{"formula": "Mn3FeCo4Sb2", "sg": "I4/mmm", "xc": "r2SCAN", "remark": "the magnetic order is undecided", "total magnetic moment [μB/formula unit]": 0.00}
{"formula": "Tm2FeAl3", "sg": "P63/mmc, No. 194", "xc": "r2SCAN", "remark": "4f moments left out", "total magnetic moment [μB/formula unit]": 0.00}
{"formula": "ZnHfO3", "sg": "R-3", "xc": "r2SCAN", "total magnetic moment per formula unit [μB]": 0.00}
{"formula": "La11Mg9Ag4", "sg": "Cmmm", "xc": "r2SCAN", "remark": "the magnetic order is undecided", "total magnetization [μB per formula unit]": 0.56}
{"formula": "BiMnS2Cl", "sg": "Pnma", "xc": "r2SCAN", "magnetic moment [μB/formula unit]": 0.00}
{"formula": "Sr4Ca4Mn5Fe3O24", "sg": "P1, No. 1", "xc": "r2SCAN+U", "total magnetic moment [μB per formula unit]": 15.00}
{"formula": "K3VSe4", "sg": "Pnma, No. 62", "xc": "r2SCAN+rVV10", "M_tot per f.u. [Bohr magnetons]": 0.00}
{"formula": "Pt2Re2S7Se", "sg": "P3m1, No. 156", "xc": "PBE+D3(BJ)", "total spin moment per formula unit [μB]": 0.11}
{"formula": "Na3V3O8", "sg": "C2/m, No. 12", "xc": "r2SCAN+U", "magnetic moment [μB/formula unit]": 0.00}
{"formula": "FrCuVF6", "sg": "Imma, No. 74", "xc": "r2SCAN+U", "magnetic moment [μB per formula unit]": 2.00}
{"formula": "AgMg2InS4", "sg": "Cmmm, No. 65", "xc": "r2SCAN+rVV10", "net magnetic moment [μB/formula unit]": 0.00}
{"formula": "Ho3Co2Ge4", "sg": "C2/m, No. 12", "xc": "r2SCAN", "remark": "4f moments left out", "net magnetic moment [μB/formula unit]": 0.00}